Computed values

1. CdBe2Te3 (#43): r2SCAN+rVV10 heat of formation -0.45 eV per atom
2. BaZnOS (#63), r2SCAN-optimized structure: HSE06 hybrid DFT calculated E_g (direct) 3.69 eV
3. C9H6Cl4N4O2 (P-1): r2SCAN+rVV10 calculated E_g 1.08 eV
4. NaMgF3 (#62): r2SCAN meta-GGA rigidity modulus μ of the isotropic aggregate 46.8 GPa, E_iso 117 GPa, polycrystalline Poisson's ratio ν 0.250, C11 149 GPa, C12 44.4 GPa, C13 55.2 GPa; vs expt.: shear modulus = 46.7 GPa (perovskite, 298 K, Voigt-Reuss-Hill average)